| Compound | Space group | Functional | Remark | Result |
|---|---|---|---|---|
| PbZn3S2Se2 | Pm | DFT (r2SCAN) | - | cell volume V (Z = 1) 193.8 Å³ |
| Cu2In2S3Se | C2 | PET-OMAD-S+D3(BJ) (machine-learned potential) | - | cell volume V 333.9 Å³; number of formula units Z 2 |
| rutile rhodium dioxide | - | DFT-PBE | - | cell volume V 63.98 Å³; number of atoms in the cell 6 |
| La4UN5 | I4 | DFT (r2SCAN) | - | cell volume V (Z = 2) 350.2 Å³ |
| rocksalt vanadium carbide | - | PET-OMat-S (machine-learned potential) | - | cell volume V (8 atoms) 72.05 Å³ |
| SiSn | F-43m | revPBE+SOC | - | cell volume V 228.7 Å³; number of atoms in the cell 8; volume per atom 28.58 Å³ |
| platinum monoboride | P63/mmc | PET-OMAD-S (machine-learned potential) | - | cell volume V (Z = 2) 43.76 Å³ |
| RuPdIr2Ge4 | Pm | SevenNet-0 (machine-learned potential) | doubtful: it relaxed to a cell whose proportions differ from the given one's by over 8% | cell volume V 128.6 Å³; number of atoms in the cell 8 |
| C15 ZrMo2 | Fd-3m | DFT-PBEsol | - | cell volume V 427.4 Å³; number of atoms in the cell 24 |
| Ca2CoGa4Ge2 | I4/mmm | DFT (r2SCAN) | - | cell volume V (Z = 2) 340.9 Å³ |
| CoAl2Ga2 | C2/m | DFT-PBEsol | - | cell volume V 303.7 Å³; number of atoms in the cell 20; volume per atom 15.18 Å³ |
| Dy2TaNbO8 | P2 | MACE-MPA-0 (machine-learned potential) | - | cell volume V 151.3 Å³; number of formula units Z 1; volume per atom 12.61 Å³ |
| ordered Hf0.5Zr0.5Ta0.5Nb2.5S6 | P1 | PET-MAD-S 1.6 (machine-learned potential) | - | cell volume V 424.1 Å³; number of atoms in the cell 20 |
| CsHf3SnBi4 | P6/mmm | DFT (r2SCAN) | - | cell volume V (9 atoms) 305.8 Å³; volume per atom 33.98 Å³ |
| manganese ferrite | Pc | r2SCAN+U | - | cell volume V (Z = 2) 199.6 Å³ |
| ordered Rb0.25K0.5Na0.25Br | P2/m | DFT (LDA) | - | cell volume V 254.4 Å³; number of atoms in the cell 8 |
| MgB2C2 | Pnnm | AM05 | - | cell volume V (10 atoms) 91.64 Å³ |
| ScNbS4 | P2/c | hybrid DFT (HSE06) | - | cell volume V 254.2 Å³; number of formula units Z 2; volume per atom 21.18 Å³ |
| In4AlGaAs3Sb3 | Cm | DFT-PBE | - | cell volume V (24 atoms) 735.3 Å³ |
| VNF | Cmmm | DFT-PBEsol | not the ground state | cell volume V 125.4 Å³; number of formula units Z 4; volume per atom 10.45 Å³ |
| InGaAlSb3 | Imm2 | DFT-PBEsol | - | cell volume V 369.2 Å³; number of atoms in the cell 12 |
| Ca2TiSnO6 | P4/mmm | DFT (r2SCAN) | - | cell volume V (Z = 1) 122.8 Å³; volume per atom 12.28 Å³ |
| Ge3Se2Br2 | Pc | r2SCAN+rVV10 | - | cell volume V (Z = 2) 359.9 Å³ |
| Li2PdO2 | Immm | hybrid DFT (HSE06) | - | cell volume V (Z = 2) 102.7 Å³ |
| TaNbMo2As8 | Pm | DFT-PBEsol | - | cell volume V 205.4 Å³; number of formula units Z 1; volume per atom 17.11 Å³ |
| Zr3PdC | Cmcm | hybrid DFT (HSE06) | - | cell volume V (Z = 4) 351.8 Å³ |
| YTaN2 | P63/mmc | MACE-MPA-0 (machine-learned potential) | - | cell volume V 95.96 Å³; number of atoms in the cell 8; volume per atom 12.00 Å³ |
| GaAlBAs2P | P21 | hybrid DFT (HSE06) | - | cell volume V 224.3 Å³; number of formula units Z 2 |
| BiNbSe4 | P3 | r2SCAN+rVV10 | - | cell volume V 1907 Å³; number of atoms in the cell 72 |
| Ba3Cu2Sb4 | C2/m | r2SCAN+rVV10 | - | cell volume V 582.7 Å³; number of atoms in the cell 18; volume per atom 32.37 Å³ |
| In2SSe2 | Cm | PBE+D3(BJ) | - | cell volume V (20 atoms) 499.1 Å³; volume per atom 24.95 Å³ |
| Ga6Al4P8SbAs | Pm | DFT-PBEsol | - | cell volume V 425.1 Å³; number of formula units Z 1 |